* CuEuKH4 (No. 11): r2SCAN minimum copper–hydrogen bond distance d_min 1.60 angstrom, minimum europium–hydrogen bond distance d_min 2.47 angstrom, minimum potassium–hydrogen bond distance d_min 2.81 angstrom
* UNiKSe3 (No. 63): r²SCAN+rVV10 minimum nickel–selenium bond distance d_min 2.40 angstrom, minimum uranium–selenium bond distance d_min 2.80 angstrom, minimum potassium–selenium bond distance d_min 3.28 angstrom
* Bi2Cs4O5 (No. 8): r²SCAN+rVV10 minimum bismuth–oxygen bond distance d_min 2.02 angstrom, minimum cesium–oxygen bond distance d_min 2.90 angstrom
* Nb5S4 (No. 87): r2SCAN minimum niobium–sulfur bond distance d_min 2.49 angstrom
* TiP2S6 (Fdd2): r2SCAN minimum phosphorus–sulfur bond distance d_min 2.01 angstrom, minimum titanium–sulfur bond distance d_min 2.43 angstrom
* AlNi14P (No. 123): r2SCAN nearest-neighbour spacing d(Ni–Ni) 2.44 angstrom, minimum nickel–phosphorus bond distance d_min 2.44 angstrom, minimum nickel–aluminum bond distance d_min 2.47 angstrom
* U2CeK3S6 (No. 12): r²SCAN+rVV10 minimum uranium–sulfur bond distance d_min 2.83 angstrom, minimum cerium–sulfur bond distance d_min 2.88 angstrom, minimum potassium–sulfur bond distance d_min 3.17 angstrom
* InMn2NaBr6 (No. 15): r²SCAN+U+rVV10 minimum manganese–bromine bond distance d_min 2.47 angstrom, minimum sodium–bromine bond distance d_min 2.88 angstrom, minimum indium–bromine bond distance d_min 3.12 angstrom
* In9Mn2 (No. 14): r2SCAN minimum manganese–indium bond distance d_min 2.80 angstrom
* U2S3I2 (No. 12): r²SCAN+rVV10 minimum uranium–sulfur bond distance d_min 2.65 angstrom, minimum uranium–iodine bond distance d_min 3.17 angstrom
* thallous borohydride (TlBH4) (No. 216): r2SCAN minimum boron–hydrogen bond distance d_min 1.23 angstrom, minimum thallium–hydrogen bond distance d_min 2.86 angstrom
* RePuB2 (No. 62): r2SCAN nearest-neighbour spacing d(B–B) 1.81 angstrom, minimum rhenium–boron bond distance d_min 2.28 angstrom, minimum plutonium–boron bond distance d_min 2.65 angstrom
* La5Ru2Ge (I4/mcm): r2SCAN minimum lanthanum–ruthenium bond distance d_min 2.87 angstrom, minimum lanthanum–germanium bond distance d_min 3.34 angstrom
* AgRh3Sr2Sb4 (No. 115): r2SCAN minimum rhodium–antimony bond distance d_min 2.62 angstrom, minimum silver–antimony bond distance d_min 2.74 angstrom, minimum strontium–antimony bond distance d_min 3.51 angstrom
* K4Ta2O7 (C2/m): r2SCAN minimum tantalum–oxygen bond distance d_min 1.82 angstrom, minimum potassium–oxygen bond distance d_min 2.57 angstrom
* Pd5Ge (No. 12): r2SCAN minimum palladium–germanium bond distance d_min 2.48 angstrom